Calculated properties

Hf3AuC in #63
functional: r2SCAN meta-GGA
elastic stiffness constant C11: 306 GPa
elastic stiffness constant C12: 116 GPa
elastic stiffness constant C13: 99.4 GPa
elastic stiffness constant C22: 236 GPa
elastic stiffness constant C23: 116 GPa
elastic stiffness constant C33: 325 GPa

RhTe6Br3 in #167
functional: r2SCAN+rVV10
aa component of the lattice thermal conductivity tensor at 300 K (BTE with r2SCAN force constants): 0.47 W/(m·K)
b-axis lattice thermal conductivity at 300 K from the Boltzmann transport equation with r2SCAN: 0.47 W/(m·K)
c-axis lattice thermal conductivity at 300 K from the Boltzmann transport equation with r2SCAN: 2.00 W/(m·K)
phonon mean free path at which the normalized cumulative κL reaches 0.5 (BTE with r2SCAN, T = 300 K): 12.8 nm
average lattice thermal conductivity κL at 300 K without isotope scattering (Boltzmann transport equation, r2SCAN): 0.99 W/(m·K)
four-phonon scattering rate of heat-carrying phonons normalized to their total rate at 300 K (Boltzmann equation, r2SCAN functional): 18.0 %

RbMnPuSe3 in P21/m
functional: r2SCAN+rVV10
energy above hull (E_hull): 21 meV per atom
cohesive energy per atom: 4.20 eV/atom
density ρ: 5.59 g cm⁻³
heat of formation with spin-orbit effects included: -1.507 eV/atom

lead palladium oxide in #74
functional: r2SCAN+rVV10
density ρ: 9.59 g cm⁻³
decomposition energy ΔEd (compound minus competing phases): -22 meV per atom
cohesive energy per atom: 4.25 eV/atom
DOS at EF: 0.02 per eV per atom

Cr2ZnC in #194
functional: r2SCAN meta-GGA
remark: metallic, and in good metals electrons carry most of the heat
ratio of bulk to shear moduli (K/G): 1.33
longitudinal elastic wave velocity (vl): 6.71 km/s
shear sound velocity: 4.11 km/s
Debye sound velocity vD: 4.54 km/s
θD: 602 K
glass limit of κ_lat: 1.6 W/(m·K)

anatase titanium dioxide in #141, Y-Y pair (Y_{Ti}–Y_{Ti})
functional: HSE06 hybrid DFT
remark: the host may rearrange around Y_Ti–Y_Ti(+1); the host may rearrange around Y_Ti(+1)
complex binding energy (isolated defects minus complex) for (Y_{Ti}-Y_{Ti})^+1 from Y_{Ti}^0 + Y_{Ti}^+1: 0.24 eV

BaMgAg2V2O8 in P-3, +2.25% uniaxial strain along [1-100]
functional: HSE06 hybrid DFT
remark: without LO-TO splitting
highest phonon wavenumber at q = 0 (without LO–TO splitting): 912 1/cm

TlBi2InO6 in #146
functional: r2SCAN meta-GGA
electric field gradient (EFG) Vzz at thallium nuclei: 21.6 ×10²¹ V/m²
asymmetry parameter of the electric field gradient at Tl: 0.00
electric field gradient (EFG) Vzz at indium nuclei: 6.45 ×10²¹ V/m²
asymmetry parameter of the electric field gradient at In: 0.00
magnitude of the In quadrupole coupling constant: 120 MHz
maximum indium nuclear quadrupole resonance (NQR) frequency: 20.1 MHz

Ca2H2(CN2) in P-3m1
functional: r2SCAN meta-GGA
closest C–N contact distance: 1.23 angstrom
closest Ca–H contact distance: 2.32 angstrom

Au3SnP7 in #11, H interstitial
functional: r2SCAN with HSE06 band edges
donor level (+1/0) above Ev: 0.46 eV
donor level (+1/0) below Ec: 0.01 eV
acceptor level (0/−1) above Ev: 0.47 eV
acceptor level (0/−1) below Ec: 0.00 eV

ζ-Fe2N-type W2C (010)/cubic GaN (110)
functional: r2SCAN+rVV10
shortest film–substrate distance: 2.05 angstrom
interface dipole Δ: 0.20 eV

Sr2MnTeO6 in #225
functional: PET-OMat-S (machine-learned potential)
remark: not the ground state
longitudinal wave speed cL in a polycrystal: 5.971 km/s
isotropic aggregate VS: 3.366 km/s
elastic-constant Debye temperature TD: 467.7 K

AgCO3 in #15
functional: r2SCAN meta-GGA
high-frequency edge of the phonon DOS: 1461 1/cm
average phonon frequency ⟨ω⟩: 512 1/cm
Debye temperature from the first moment of the phonon density of states: 982 K
largest phonon band gap: 289 1/cm
vibrational energy at 0 K: 95.2 meV per atom
heat capacity per unit mass at constant volume and 298 K: 0.483 J g⁻¹ K⁻¹

Mo2CuAl5 in #123, (001) surface plane
functional: r2SCAN meta-GGA
surface energy per unit area: 2.11 J/m²

Hf2MnAu in #123
functional: r2SCAN meta-GGA
computed E_gap with SO coupling: 0.00 eV

trigonal Ge2As2Te5 (0001)/hexagonal MoTe2 (0001)
functional: r2SCAN+rVV10
ideal work of separation: 0.285 J/m²
shortest film–substrate distance: 3.82 angstrom
interface dipole Δ: 0.00819 eV